{"formula": "Cu3Cd2Zn", "sg": "R-3m, #166", "xc": "r2SCAN+rVV10", "density [g/cm³]": 9.21, "energy above competing phases [meV/atom]": -2, "cohesive energy [eV/atom]": 2.85, "states at Fermi level [per eV per atom]": 0.32}
{"formula": "PdPtSe4", "sg": "Pca21", "case": "2 + 2 superlattice", "xc": "DFT (PBEsol)", "density [g/cm³]": 8.865, "mean distance to the nearest neighbour [Å]": 2.536, "lattice constant a [Å]": 6.155, "lattice constant b [Å]": 12.24, "lattice constant c [Å]": 6.139, "mean distance from Pd to its 6 nearest neighbours [Å]": 2.553}
{"formula": "Sr3NiCu2", "sg": "Cmcm, #63", "xc": "DFT (PBEsol)", "density [g/cm³]": 4.75, "energy above competing phases [meV/atom]": 55, "states at Fermi level [per eV per atom]": 0.52}
{"formula": "Hf2V3Mn", "sg": "R-3m, #166", "xc": "DFT (r2SCAN)", "density [g/cm³]": 9.64}
{"formula": "HfInGa2", "sg": "Cmcm, #63", "xc": "DFT (r2SCAN)", "density [g/cm³]": 9.47, "energy above competing phases [meV/atom]": 42, "cohesive energy [eV/atom]": 3.94, "states at Fermi level [per eV per atom]": 0.34}
{"formula": "BiAsS3", "sg": "P21/c", "xc": "r2SCAN+rVV10", "density [g/cm³]": 5.01, "energy above competing phases [meV/atom]": 71, "cohesive energy [eV/atom]": 3.21}
{"formula": "Sc4Al3N7", "sg": "R3m, #160", "xc": "DFT (r2SCAN)", "density [g/cm³]": 4.239, "mean distance to the nearest neighbour [Å]": 2.141, "lattice constant a [Å]": 3.054, "lattice constant c [Å]": 52.21, "mean distance from the Al site to its 6 nearest neighbours [Å]": 2.098}
{"formula": "cubic barium zirconate", "sg": "Pm-3m, #221", "case": "-2% (110) biaxial strain", "xc": "DFT (r2SCAN)", "density [g/cm³]": 6.343, "mean distance to the nearest neighbour [Å]": 2.245, "shortest distance from Zr to its first shell of neighbours [Å]": 2.061, "longest distance from Zr to its first shell of neighbours [Å]": 2.096, "strain normal to the (110) plane [%]": 1.371, "experiment": "unstrained BaZrO3 (cubic, Pm-3m): density = 6.26 g/cm³ (theoretical density)"}
{"formula": "gallium(II) sulfide", "sg": "R3m, #160", "xc": "rev-vdW-DF2", "density [g/cm³]": 3.86, "energy above competing phases [meV/atom]": -91, "experiment": "GaS (hexagonal (lamellar), P63/mmc): density = 3.86 g/cm³"}
{"formula": "SrLa12Sn2MoO24", "sg": "P-1", "xc": "DFT (r2SCAN)", "density [g/cm³]": 5.93, "energy above competing phases [meV/atom]": 107, "cohesive energy [eV/atom]": 6.46}
{"formula": "amorphous W–Zr (76 at.% W and 24 at.% Zr)", "xc": "DFT (r2SCAN)", "remark": "a learned potential made the glass; some cells are partly ordered", "density [g/cm³]": 14.9}
{"formula": "Ti2SnO6", "sg": "P321, #150", "xc": "DFT (r2SCAN)", "density [g/cm³]": 5.32, "energy above competing phases [meV/atom]": 30, "cohesive energy [eV/atom]": 6.11}
{"formula": "amorphous Co–Zr–B (68 at.% Co, 17 at.% Zr and 15 at.% B)", "xc": "DFT (r2SCAN)", "remark": "a learned potential made the glass", "density [g/cm³]": 8.005, "formation energy [eV/atom]": -0.083}
{"formula": "SrVO3F", "sg": "P4/nmm", "xc": "DFT (r2SCAN)", "density [g/cm³]": 4.39, "energy above competing phases [meV/atom]": 175, "cohesive energy [eV/atom]": 5.65, "states at Fermi level [per eV per atom]": 0.03}
{"formula": "Ge3SiS8", "sg": "P-42m", "xc": "r2SCAN+rVV10", "density [g/cm³]": 3.18, "energy above competing phases [meV/atom]": 33, "cohesive energy [eV/atom]": 3.92}
{"formula": "amorphous As45Ge19Se36", "xc": "r2SCAN+rVV10", "remark": "a learned potential made the glass", "density [g/cm³]": 4.573, "Young's modulus [GPa]": 24.464, "mean coordination": 2.833, "mean bond length [Å]": 2.445, "formation energy [eV/atom]": -0.033}
{"formula": "Mn3SnGe2", "sg": "P6/mmm", "xc": "DFT (r2SCAN)", "density [g/cm³]": 6.94}
{"formula": "Ni2Pd", "sg": "I4/mmm, #139", "xc": "DFT (r2SCAN)", "density [g/cm³]": 10.22, "energy above competing phases [meV/atom]": 47, "cohesive energy [eV/atom]": 4.43, "states at Fermi level [per eV per atom]": 1.00}
{"formula": "amorphous HfNbTiAlOx (Hf:Nb:Ti:Al = 52:22:15:11)", "xc": "r2SCAN+rVV10", "remark": "a learned potential made the glass", "density [g/cm³]": 6.960, "Young's modulus [GPa]": 120.788, "mean coordination of the cations": 5.933, "mean bond length [Å]": 2.032, "formation energy [eV/atom]": -3.401}
{"formula": "Li2HgSiSe3Te", "sg": "Cm, #8", "xc": "DFT (PBEsol)", "density [g/cm³]": 5.048, "mean distance to the nearest neighbour [Å]": 2.419, "lattice constant a [Å]": 8.346, "lattice constant b [Å]": 8.176, "lattice constant c [Å]": 7.109, "β of the conventional cell [°]": 124.6}
{"formula": "amorphous HfLaMgOx (Hf:La:Mg = 49:33:18)", "xc": "r2SCAN+rVV10", "remark": "a learned potential made the glass", "density [g/cm³]": 7.478, "Young's modulus [GPa]": 112.550, "mean coordination of the cations": 6.205, "mean bond length [Å]": 2.229, "formation energy [eV/atom]": -3.623}
{"formula": "Tm2Si2O7", "sg": "C2/m", "xc": "DFT (r2SCAN)", "density [g/cm³]": 6.09, "energy above competing phases [meV/atom]": -26, "experiment": "density = 5.91 g/cm³ (type C (monoclinic), powder, X-ray density)"}
{"formula": "Ag4Se", "sg": "Cmcm", "xc": "r2SCAN+rVV10", "density [g/cm³]": 9.45, "cohesive energy [eV/atom]": 3.09, "states at Fermi level [per eV per atom]": 0.19}
{"formula": "NaMoRe2O6", "sg": "P-1", "xc": "DFT (r2SCAN)", "density [g/cm³]": 8.33, "energy above competing phases [meV/atom]": 52}
{"formula": "amorphous Ni–Ta–Si (68 at.% Ni, 5 at.% Ta and 27 at.% Si)", "xc": "DFT (r2SCAN)", "remark": "a learned potential made the glass", "density [g/cm³]": 8.37}
{"formula": "Sr2Mg4Bi3Sb", "sg": "Amm2, #38", "xc": "hybrid DFT (HSE06)", "density [g/cm³]": 5.546, "mean distance to the nearest neighbour [Å]": 3.061, "lattice constant a [Å]": 6.418, "lattice constant b [Å]": 6.419, "lattice constant c [Å]": 14.84, "mean distance from Bi to its 4 nearest neighbours [Å]": 2.947}
{"formula": "CdMgSTe", "sg": "I-4m2, #119", "xc": "DFT (r2SCAN)", "density [g/cm³]": 5.269, "mean distance to the nearest neighbour [Å]": 2.666, "lattice constant a [Å]": 5.730, "lattice constant c [Å]": 11.38, "mean distance from the Mg site to its 6 nearest neighbours [Å]": 2.868}
{"formula": "AlTi3N5", "sg": "P-1, #2", "xc": "DFT (r2SCAN)", "density [g/cm³]": 4.29, "energy above competing phases [meV/atom]": 97, "cohesive energy [eV/atom]": 6.21}
{"formula": "TiSb12O20", "sg": "I23, #197", "xc": "DFT (r2SCAN)", "density [g/cm³]": 6.09, "cohesive energy [eV/atom]": 4.29}
{"formula": "TlPb", "sg": "R-3m, #166", "xc": "DFT (r2SCAN)", "density [g/cm³]": 11.18, "energy above competing phases [meV/atom]": 11, "cohesive energy [eV/atom]": 2.45, "states at Fermi level [per eV per atom]": 0.44}
{"formula": "YVFe2", "sg": "P4/mmm, #123", "xc": "DFT (r2SCAN)", "density [g/cm³]": 6.37}
{"formula": "Zr2N2Po", "sg": "P4_2/nmc, #137", "xc": "DFT (r2SCAN)", "density [g/cm³]": 6.86, "energy above competing phases [meV/atom]": 42, "cohesive energy [eV/atom]": 6.15}